[r2SCAN] cubic indium oxide, pair made of carbon incorporated on the oxygen sublattice and an interstitial hydrogen atom: metastable transition level ε(+2/+1) measured from the VBM = 1.45 eV, metastable transition level ε(0/-1) measured from the VBM = 1.62 eV
[HSE06] monoclinic InGaZnO₄ (IGZO) (space group P2/m), pair made of nitrogen incorporated on the oxygen sublattice and tin incorporated on the indium sublattice, an ordered alloy (remark: N_O–Sn_In(+5) may not be converged): metastable transition level ε(+5/+4) measured from the VBM = 1.35 eV, metastable transition level ε(+5/+4) measured down from the CBM = 1.64 eV
[HSE06] zinc-blende InP (space group F-43m), C on P's site next to Zn on In's site (remark: C_P–Zn_In(+2) can rearrange into a lower defect; the host may rearrange around C_P–Zn_In(+2)): metastable transition level ε(+2/+1) measured from the VBM = 0.14 eV, metastable transition level ε(+2/+1) measured down from the CBM = 1.21 eV
[PBE0] A-lanthanum oxide, pair made of strontium incorporated on the lanthanum sublattice and an oxygen monovacancy: metastable transition level ε(-1/-2) measured from the VBM = 5.57 eV, metastable transition level ε(-2/-3) measured from the VBM = 5.59 eV
[HSE06] GaAs (gallium arsenide), pair made of tin incorporated on the gallium sublattice and an interstitial hydrogen atom: metastable transition level ε(+2/+1) measured from the VBM = 0.79 eV, metastable transition level ε(+2/+1) measured down from the CBM = 0.56 eV, metastable transition level ε(+1/0) measured from the VBM = 0.08 eV, metastable transition level ε(+1/0) measured down from the CBM = 1.26 eV
[HSE06] GaP (gallium phosphide), pair made of nitrogen incorporated on the phosphorus sublattice and tellurium incorporated on the phosphorus sublattice (remark: the host may rearrange around N_P–Te_P(-1)): metastable transition level ε(0/-1) measured from the VBM = 1.83 eV, metastable transition level ε(0/-1) measured down from the CBM = 0.41 eV
[HSE06] rutile (titanium dioxide), pair made of fluorine incorporated on the oxygen sublattice and a titanium monovacancy (remark: sensitive to the host's soft mode; the host may rearrange around F_O–v_Ti(+1); the host may rearrange around F_O–v_Ti(0); F_O–v_Ti can rearrange into a lower defect): metastable transition level ε(+1/0) measured from the VBM = 1.35 eV, metastable transition level ε(+1/0) measured down from the CBM = 2.04 eV
[HSE06] AlN (aluminum nitride), pair made of an interstitial hydrogen atom and a native nitrogen interstitial (remark: H_i–N_i(-4) may not be converged): metastable transition level ε(-3/-4) measured from the VBM = 4.53 eV, metastable transition level ε(-3/-4) measured down from the CBM = 1.06 eV